DFT results

[HSE06 + SOC] Mg2ZnWN4 (I-42m, no. 121), n-type carriers: Seebeck coefficient at 300 K (doping 1e+18 per cm³) = -472 μV/K, Seebeck coefficient at 300 K (doping 1e+19 per cm³) = -275 μV/K, Seebeck coefficient at 300 K (doping 1e+20 per cm³) = -103 μV/K, Seebeck coefficient at 300 K (doping 1e+21 per cm³) = -23 μV/K
[r2SCAN + SOC] Sc2GeTe4 (C2/m, no. 12), n-type carriers (remark: The undoped crystal's own electrons and holes change the coefficient by 10 μV/K or more up to 10¹⁹ per cm³ at 600 K and up to 10²⁰ at 900 K, and the second set's often at heavier doping and lower temperature too. Those values hang on the gap, and on giving electrons and holes the same relaxation time. r2SCAN usually makes a gap too narrow. HSE06 gives these bands a gap of 0.66 eV): Seebeck coefficient at 300 K (doping 1e+18 per cm³) = -487 μV/K, Seebeck coefficient at 300 K (doping 1e+19 per cm³) = -297 μV/K, Seebeck coefficient at 300 K (doping 1e+20 per cm³) = -145 μV/K, Seebeck coefficient at 300 K (doping 1e+21 per cm³) = -35 μV/K
[HSE06 + SOC] PbReO4Cl (Pmn21, no. 31), holes: Seebeck coefficient at 300 K (doping 1e+18 per cm³) = 668 μV/K, Seebeck coefficient at 300 K (doping 1e+19 per cm³) = 470 μV/K, Seebeck coefficient at 300 K (doping 1e+20 per cm³) = 274 μV/K, Seebeck coefficient at 300 K (doping 1e+21 per cm³) = 96 μV/K
[HSE06 + SOC] Sr2WO5 (Pnma), holes: Seebeck coefficient at 300 K (doping 1e+18 per cm³) = 688 μV/K, Seebeck coefficient at 300 K (doping 1e+19 per cm³) = 490 μV/K, Seebeck coefficient at 300 K (doping 1e+20 per cm³) = 295 μV/K, Seebeck coefficient at 300 K (doping 1e+21 per cm³) = 125 μV/K
[r2SCAN + SOC] TlGaSe2 (I4/mcm), electrons (remark: The undoped crystal's own electrons and holes change the coefficient by 10 μV/K or more up to 10¹⁸ per cm³ at 600 K and up to 10¹⁹ at 900 K, and the second set's often at heavier doping and lower temperature too. Those values hang on the gap, and on giving electrons and holes the same relaxation time. r2SCAN usually makes a gap too narrow. HSE06 gives these bands a gap of 0.73 eV): Seebeck coefficient at 300 K (doping 1e+18 per cm³) = -379 μV/K, Seebeck coefficient at 300 K (doping 1e+19 per cm³) = -192 μV/K, Seebeck coefficient at 300 K (doping 1e+20 per cm³) = -65 μV/K
[r2SCAN + SOC] Y2Ag2TeSe3 (Cm, no. 8), holes: Seebeck coefficient at 300 K (doping 1e+18 per cm³) = 392 μV/K, Seebeck coefficient at 300 K (doping 1e+19 per cm³) = 203 μV/K, Seebeck coefficient at 300 K (doping 1e+20 per cm³) = 68 μV/K, Seebeck coefficient at 300 K (doping 1e+21 per cm³) = 40 μV/K
[r2SCAN + SOC] La3MoN5 (I4/mcm, no. 140), n-type carriers (remark: The undoped crystal's own electrons and holes change the coefficient by 10 μV/K or more up to 10¹⁹ per cm³ at 900 K, and the second set's often at heavier doping and lower temperature too. Those values hang on the gap, and on giving electrons and holes the same relaxation time. r2SCAN usually makes a gap too narrow. HSE06 gives these bands a gap of 1.48 eV): Seebeck coefficient at 300 K (doping 1e+18 per cm³) = -600 μV/K, Seebeck coefficient at 300 K (doping 1e+19 per cm³) = -403 μV/K, Seebeck coefficient at 300 K (doping 1e+20 per cm³) = -220 μV/K, Seebeck coefficient at 300 K (doping 1e+21 per cm³) = -82 μV/K
[r2SCAN + SOC] BaSr2Si3O9 (P-1, no. 2), holes: Seebeck coefficient at 300 K (doping 1e+18 per cm³) = 698 μV/K, Seebeck coefficient at 300 K (doping 1e+19 per cm³) = 500 μV/K, Seebeck coefficient at 300 K (doping 1e+20 per cm³) = 301 μV/K, Seebeck coefficient at 300 K (doping 1e+21 per cm³) = 98 μV/K
[HSE06 + SOC] SrMgBiF (P4/nmm, no. 129), n-type carriers: Seebeck coefficient at 300 K (doping 1e+18 per cm³) = -350 μV/K, Seebeck coefficient at 300 K (doping 1e+19 per cm³) = -166 μV/K, Seebeck coefficient at 300 K (doping 1e+20 per cm³) = -63 μV/K, Seebeck coefficient at 300 K (doping 1e+21 per cm³) = -33 μV/K
[r2SCAN + SOC] BN (boron nitride) (Fmm2, no. 42), n-type carriers: Seebeck coefficient at 300 K (doping 1e+18 per cm³) = -449 μV/K, Seebeck coefficient at 300 K (doping 1e+19 per cm³) = -255 μV/K, Seebeck coefficient at 300 K (doping 1e+20 per cm³) = -94 μV/K, Seebeck coefficient at 300 K (doping 1e+21 per cm³) = -24 μV/K
[r2SCAN + SOC] InSbSe2 (R-3m, no. 166), n-type carriers (remark: The undoped crystal's own electrons and holes change the coefficient by 10 μV/K or more up to 10²⁰ per cm³ at 300 K, up to 10²⁰ at 600 K and up to 10²⁰ at 900 K, and the second set's often at heavier doping and lower temperature too. Those values, of which some even have their sign reversed, hang on the overlap, and on giving electrons and holes the same relaxation time. r2SCAN can close a real gap. HSE06 gives these bands no gap): Seebeck coefficient at 300 K (doping 1e+18 per cm³) = 2 μV/K, Seebeck coefficient at 300 K (doping 1e+19 per cm³) = -6 μV/K, Seebeck coefficient at 300 K (doping 1e+20 per cm³) = -48 μV/K, Seebeck coefficient at 300 K (doping 1e+21 per cm³) = -34 μV/K
[r2SCAN + SOC] SrCd2Sb2 (P-3m1), electrons (remark: The undoped crystal's own electrons and holes change the coefficient by 10 μV/K or more up to 10¹⁹ per cm³ at 600 K and up to 10¹⁹ at 900 K, and the second set's often at heavier doping and lower temperature too. Those values hang on the gap, and on giving electrons and holes the same relaxation time. r2SCAN usually makes a gap too narrow. HSE06 gives these bands a gap of 0.40 eV): Seebeck coefficient at 300 K (doping 1e+18 per cm³) = -347 μV/K, Seebeck coefficient at 300 K (doping 1e+19 per cm³) = -173 μV/K, Seebeck coefficient at 300 K (doping 1e+20 per cm³) = -39 μV/K
[r2SCAN + SOC] CaMgSn (Pnma, no. 62), n-type carriers (remark: The undoped crystal's own electrons and holes change the coefficient by 10 μV/K or more up to 10²⁰ per cm³ at 300 K, up to 10²⁰ at 600 K and up to 10²⁰ at 900 K, and the second set's often at heavier doping and lower temperature too. Those values hang on the overlap, and on giving electrons and holes the same relaxation time. r2SCAN can close a real gap. HSE06 gives these bands no gap): Seebeck coefficient at 300 K (doping 1e+18 per cm³) = -35 μV/K, Seebeck coefficient at 300 K (doping 1e+19 per cm³) = -40 μV/K, Seebeck coefficient at 300 K (doping 1e+20 per cm³) = -69 μV/K, Seebeck coefficient at 300 K (doping 1e+21 per cm³) = -48 μV/K
[HSE06 + SOC] Ba2YTaO6 (Fm-3m), electrons: Seebeck coefficient at 300 K (doping 1e+18 per cm³) = -539 μV/K, Seebeck coefficient at 300 K (doping 1e+19 per cm³) = -344 μV/K, Seebeck coefficient at 300 K (doping 1e+20 per cm³) = -171 μV/K, Seebeck coefficient at 300 K (doping 1e+21 per cm³) = -68 μV/K
[r2SCAN + SOC] GaSbO4 (gallium antimonate) (Cmmm, no. 65), holes: Seebeck coefficient at 300 K (doping 1e+18 per cm³) = 540 μV/K, Seebeck coefficient at 300 K (doping 1e+19 per cm³) = 343 μV/K, Seebeck coefficient at 300 K (doping 1e+20 per cm³) = 161 μV/K, Seebeck coefficient at 300 K (doping 1e+21 per cm³) = 50 μV/K
[HSE06 + SOC] ZnScRhO4 (Imma, no. 74), holes: Seebeck coefficient at 300 K (doping 1e+18 per cm³) = 587 μV/K, Seebeck coefficient at 300 K (doping 1e+19 per cm³) = 390 μV/K, Seebeck coefficient at 300 K (doping 1e+20 per cm³) = 205 μV/K, Seebeck coefficient at 300 K (doping 1e+21 per cm³) = 84 μV/K
[HSE06 + SOC] Ga2GeO5 (Cmcm, no. 63), holes: Seebeck coefficient at 300 K (doping 1e+18 per cm³) = 650 μV/K, Seebeck coefficient at 300 K (doping 1e+19 per cm³) = 452 μV/K, Seebeck coefficient at 300 K (doping 1e+20 per cm³) = 257 μV/K, Seebeck coefficient at 300 K (doping 1e+21 per cm³) = 98 μV/K
[r2SCAN + SOC] Mg3Ti2O7 (Cmc21, no. 36), holes: Seebeck coefficient at 300 K (doping 1e+18 per cm³) = 636 μV/K, Seebeck coefficient at 300 K (doping 1e+19 per cm³) = 438 μV/K, Seebeck coefficient at 300 K (doping 1e+20 per cm³) = 245 μV/K, Seebeck coefficient at 300 K (doping 1e+21 per cm³) = 82 μV/K
[HSE06 + SOC] Bi3O4F (P2/c, no. 13), n-type carriers: Seebeck coefficient at 300 K (doping 1e+18 per cm³) = -429 μV/K, Seebeck coefficient at 300 K (doping 1e+19 per cm³) = -237 μV/K, Seebeck coefficient at 300 K (doping 1e+20 per cm³) = -86 μV/K, Seebeck coefficient at 300 K (doping 1e+21 per cm³) = -49 μV/K
[HSE06 + SOC] CuAuAl2O4 (P-6m2, no. 187), holes: Seebeck coefficient at 300 K (doping 1e+18 per cm³) = 612 μV/K, Seebeck coefficient at 300 K (doping 1e+19 per cm³) = 414 μV/K, Seebeck coefficient at 300 K (doping 1e+20 per cm³) = 224 μV/K, Seebeck coefficient at 300 K (doping 1e+21 per cm³) = 67 μV/K
[r2SCAN + SOC] BaLaAgTeS2 (Cmcm), electrons: Seebeck coefficient at 300 K (doping 1e+18 per cm³) = -513 μV/K, Seebeck coefficient at 300 K (doping 1e+19 per cm³) = -316 μV/K, Seebeck coefficient at 300 K (doping 1e+20 per cm³) = -133 μV/K, Seebeck coefficient at 300 K (doping 1e+21 per cm³) = -29 μV/K
[HSE06 + SOC] pectolite (NaCa2Si3O8(OH)), holes (remark: The holes are so heavy that they may hop rather than move in bands, which the calculation assumes): Seebeck coefficient at 300 K (doping 1e+18 per cm³) = 783 μV/K, Seebeck coefficient at 300 K (doping 1e+19 per cm³) = 584 μV/K, Seebeck coefficient at 300 K (doping 1e+20 per cm³) = 386 μV/K, Seebeck coefficient at 300 K (doping 1e+21 per cm³) = 188 μV/K
[HSE06 + SOC] Zn4OF6 (P42/nmc), electrons: Seebeck coefficient at 300 K (doping 1e+18 per cm³) = -378 μV/K, Seebeck coefficient at 300 K (doping 1e+19 per cm³) = -190 μV/K, Seebeck coefficient at 300 K (doping 1e+20 per cm³) = -57 μV/K
[HSE06 + SOC] Ca4SiN4 (P21/c, no. 14), holes: Seebeck coefficient at 300 K (doping 1e+18 per cm³) = 676 μV/K, Seebeck coefficient at 300 K (doping 1e+19 per cm³) = 478 μV/K, Seebeck coefficient at 300 K (doping 1e+20 per cm³) = 283 μV/K, Seebeck coefficient at 300 K (doping 1e+21 per cm³) = 99 μV/K